Na3PaCl7 [Cm] by r2SCAN+rVV10 => average volume of sodium atoms by Bader partitioning 9.7 Å^3, average volume of protactinium atoms by Bader partitioning 19.1 Å^3, average volume of chlorine atoms by Bader partitioning 32.8 Å^3
Th₃CmO₈ [R3̄m] by r²SCAN => average volume of thorium atoms by Bader partitioning 17.1 Å^3, ⟨V_Bader⟩(Cm) 15.4 Å^3, average volume of oxygen atoms by Bader partitioning 13.2 Å^3
TcOCl₂ [Immm] by r2SCAN+rVV10 => average volume of technetium atoms by Bader partitioning 11.7 Å^3, average volume of oxygen atoms by Bader partitioning 12.6 Å^3, average volume of chlorine atoms by Bader partitioning 24.9 Å^3
Zr₃MnNi₈ [R3m] by r²SCAN => average volume of zirconium atoms by Bader partitioning 13.5 Å^3, average volume of manganese atoms by Bader partitioning 12.9 Å^3, average volume of nickel atoms by Bader partitioning 13.3 Å^3
SmZnGa [P6₃/mmc] by r²SCAN => average volume of samarium atoms by Bader partitioning 19.9 Å^3, average volume of zinc atoms by Bader partitioning 19.4 Å^3, average volume of gallium atoms by Bader partitioning 23.9 Å^3
MnPd₃ [Fm3̄m] by r²SCAN => average volume of manganese atoms by Bader partitioning 11.1 Å^3, average volume of palladium atoms by Bader partitioning 16.4 Å^3
Tl₃SmHo₂S₆ [C2/m] by r2SCAN+rVV10 => average volume of thallium atoms by Bader partitioning 29.4 Å^3, average volume of samarium atoms by Bader partitioning 17.6 Å^3, average volume of holmium atoms by Bader partitioning 15.3 Å^3, average volume of sulfur atoms by Bader partitioning 29.0 Å^3
Bi4TeS5 [C2/m] by r2SCAN+rVV10 => average volume of bismuth atoms by Bader partitioning 23.5 Å^3, average volume of tellurium atoms by Bader partitioning 33.6 Å^3, average volume of sulfur atoms by Bader partitioning 32.9 Å^3